Fe<sub>2</sub>Sr<sub>8</sub>As<sub>2</sub>O<sub>7</sub> (No. 166) / DFT-r2SCAN / net moment 0.00 μB/formula unit
CrAlBeO<sub>4</sub> (No. 91) / DFT-r2SCAN / net moment 0.00 μB/formula unit
PdFe (No. 123) / DFT-r2SCAN / net moment 3.33 μB/formula unit
WC-type RuB / DFT-r2SCAN / net moment 0.00 μB/formula unit
chalcopyrite SnBeAs<sub>2</sub> / r2SCAN+rVV10 / net moment 0.00 μB/formula unit
Cs2La2Te3 (R-3m) / vdW-DF-cx / net moment 0.00 μB/formula unit
Hf<sub>6</sub>Sc<sub>2</sub>Lu (No. 12) / DFT-r2SCAN / net moment 0.00 μB/formula unit
HgC<sub>4</sub>F<sub>6</sub> (No. 2) / rev-vdW-DF2 / net moment 0.00 μB/formula unit
CsLaPd4Si4 (P4/mmm) / DFT-r2SCAN / net moment 0.00 μB/formula unit
SrNiAl2Si (I4mm) / DFT-r2SCAN / net moment 0.00 μB/formula unit
Zn<sub>5</sub>Fe<sub>2</sub> (No. 12) / DFT-r2SCAN / net moment 0.00 μB/formula unit
Mn4CoPd2Ni (I4/mmm) / DFT-HSE06 (remark: another spin order may be lower) / net moment 19.07 μB/formula unit
Cu<sub>3</sub>Pd<sub>2</sub> (No. 139) / DFT-r2SCAN / net moment 0.00 μB/formula unit
FeKAs (No. 129) / DFT-r2SCAN / net moment 0.00 μB/formula unit
Hf<sub>2</sub>PbBaO<sub>6</sub> (No. 146) / DFT-HSE06 / net moment 0.00 μB/formula unit
Ga<sub>7</sub>CoSi<sub>8</sub>O<sub>28</sub> (No. 1) / DFT-r2SCAN / net moment 0.00 μB/formula unit